| crystal | space group | case | theory | optical absorption threshold at 10 per micron [eV] | reflectance at 589 nm [%] | refractive index n (λ = 589 nm) | extinction coefficient at 589 nm | refractive index n (λ = 193 nm) | extinction coefficient at 193 nm |
|---|---|---|---|---|---|---|---|---|---|
| ZrAg₂Rb₂Se₄ | No. 21 | at p = 2 GPa | r2SCAN meta-GGA | 2.857 | 20.88 | 2.683 | 0.000 | 1.860 | 1.106 |
| SrGe₃Te₄ | No. 6 | in the unit cell of BaGe₃Te₄ | GW (G0W0 from r2SCAN) | 1.531 | 43.13 | 4.377 | 1.369 | 1.137 | 2.060 |
| ordered KTe₀.₇₅Se₀.₂₅ | No. 6 | - | Hartree-Fock | 7.869 | 8.296 | 1.809 | 0.000 | 2.130 | 0.000 |
| BaGeN₂ | No. 122 | - | HSE06 hybrid DFT | 4.404 | 16.05 | 2.337 | 0.000 | 2.764 | 1.188 |
| SnTl₂H₅F | No. 107 | - | optPBE-vdW | 3.010 | 19.40 | 2.570 | 0.092 | 1.382 | 1.837 |